Ca3Rh8B6 in #69
functional: r2SCAN meta-GGA
elastic constant (C11): 340 GPa
elastic constant (C12): 102 GPa
elastic constant (C13): 104 GPa
elastic constant (C22): 277 GPa
elastic constant (C23): 123 GPa
elastic constant (C33): 379 GPa

ZrNb2Mo3 in #123
functional: PET-OMAD-S (machine-learned potential)
lowest optical phonon at the zone centre (negative if imaginary): 69.22 cm⁻¹

Pd5Bi in #67
functional: PET-OMat-S (machine-learned potential)
volume: 16.8 Å³ per atom

Sc3Mo3Ru10B4 in #38
functional: r2SCAN meta-GGA
formation energy: -0.48 eV per atom

HgNb2O6 in #12, (1 0 -1)-oriented surface
functional: r2SCAN meta-GGA
surface energy: 0.59 J/m²

BaLuFe4O7 in P21
functional: r2SCAN+U
elastic constant (C44): 47.3 GPa
elastic constant (C55): 32.7 GPa
elastic constant (C66): 48.8 GPa
elastic constant (C15): -6.6 GPa
elastic constant (C25): -1.4 GPa
elastic constant (C35): 2.4 GPa

FeHgAsO in #129
functional: HSE06 hybrid DFT
calculated band gap: 0.00 eV

Ni2PdGa3 in P4/mmm
functional: r2SCAN meta-GGA
resistivity times mean free path along worst axis: 9.82 ×10⁻¹⁶ Ω m²